Simulation summary

When Pt (platinum) [I4/mmm, tetragonal] is calculated with HSE06, the density of states within about 0.4 eV of the Fermi level is 1.191 states/eV per atom.

When Fe2 Ti1 V6 [C2/m, monoclinic] is calculated with r2SCAN, the mean Bader basin volume (Ti) is 10.3 Å³, the mean Bader basin volume (V) is 12.3 Å³ and the mean Bader basin volume (Fe) is 15.9 Å³.

When Hf2 Ni1 Pt1 [P2$_{1}$/m, monoclinic] is calculated with r2SCAN, the shear modulus is 49.2 GPa, the Young's modulus is 135 GPa, the Poisson ratio is 0.37, the density is 14.6 g/cm³, the hydrostatic bulk modulus is 174 GPa and the universal anisotropy index is 3.1.

When Ni1 S6 Ta3 [P6$_{3}$22, hexagonal] is calculated with HSE06, the density of states within about 0.4 eV of the Fermi level is 0.244 states/eV per atom, the spin polarisation near the Fermi level is 22.05 % and the largest spin moment on one atom is 1.449 μB.

When Ca1 Cu1 In6 [P4/mmm, tetragonal] is calculated with r2SCAN, the resistivity times mean free path along worst axis is 20.5 ×10⁻¹⁶ Ω m².

We ran r2SCAN on La3Au4In4 [Immm] and found that its mean interband ε2 from 800 to 2500 nm is 35.

We ran r2SCAN on Ba1 F4 O1 Rh1 [Pbcm, orthorhombic] and found that its energy of formation is -2.68 eV/atom.

When Lu2V2O7 [C2/m] is calculated with r2SCAN, the energy of formation is -3.21 eV/atom.

When the (10$\bar{1}$7) surface plane of B6 C2 Sc1 Ti4 [R$\bar{3}$m, rhombohedral] is calculated with r2SCAN, the surface energy is 2.95 J/m2.

When cadmium sulfate [F-43m] is calculated with r2SCAN, the shear modulus is 3 GPa and the Young's modulus is 9 GPa.

We ran r2SCAN on MgHf3Ru4 [P4/mmm] and found that its states at the Fermi level per eV per atom of its element (Hf 5d) is 0.27 and its states at the Fermi level per eV per atom of its element (Ru 4d) is 0.38.

We ran PBEsol on Ga2 Ge1 O4 [Ama2, orthorhombic] and found that its bulk modulus is 47 GPa.

When B1 Ga7 N8 [Cm, monoclinic] is calculated with r2SCAN, the field gradient Vzz (B) is -0.27 ×10²¹ V/m², the field gradient's asymmetry (B) is 0.49, the quadrupole coupling size (B) is 0.264 MHz and the highest NQR line (B) is 0.137 MHz.

We ran r²SCAN with the coupling to phonons on YZr2Ru3 [P4/mmm] and found that its Sommerfeld coefficient γ in r2SCAN, with any correction for spin-orbit coupling is 4.65 mJ/(mol K²).

When Ca1 Mg1 Se3 Sr1 [C2/c, monoclinic] is calculated with PBEsol, the transverse speed of sound in a polycrystal is 2.718 km/s and the elastic Debye temperature is 306.5 K.

When In1 O8 P2 V1 [C2/m, monoclinic] is calculated with r²SCAN+U, the electron mass (at 4° from the normal to the bc plane) is 39 m_e.